DFT results

r2SCAN meta-GGA predicts that SrNi2GeAs in I4mm has a reflection dip wavelength λ_dip of 670 nm and a reflectance R(λ_dip) of 47 %.
r2SCAN meta-GGA gives YMgCuAg in F-43m a reflection dip wavelength λ_dip of 480 nm and a reflectance R(λ_dip) of 28 %.
r2SCAN meta-GGA predicts that ScIrZn2 in I4/mmm has a reflection dip wavelength λ_dip of 390 nm and a reflectance R(λ_dip) of 55 %.
r2SCAN meta-GGA predicts that intermetallic LaMg₈ in I4/mmm, no. 139 has a reflection dip wavelength λ_dip of 420 nm and a reflectance R(λ_dip) of 68 %.
r2SCAN meta-GGA gives intermetallic CrCoNiGa in F4̄3m, no. 216 a reflection dip wavelength λ_dip of 410 nm and a reflectance R(λ_dip) of 42 %.
r2SCAN meta-GGA predicts that Ti2NiIr9 in P4/mmm has a reflection dip wavelength λ_dip of 610 nm and a reflectance R(λ_dip) of 62 %.
r2SCAN meta-GGA gives zirconium diphosphide (ZrP₂) in Pnma, no. 62 a reflection dip wavelength λ_dip of 650 nm and a reflectance R(λ_dip) of 46 %.
r2SCAN meta-GGA predicts that yttrium tungsten silicide (YW₂Si₂) in I4/mmm, no. 139 has a reflection dip wavelength λ_dip of 750 nm and a reflectance R(λ_dip) of 45 %.